[r2SCAN+D3(BJ)] arsenic monoselenide (C2/c), 4.5 GPa: enthalpy relative to the Cmc21 structure = -142.6 meV/atom